Computed values

crystal & space group & theory & formation energy [eV/atom] \\
\hline
Mo₅Ni₆Al & Immm, orthorhombic & GGA-PBEsol & -0.08 \\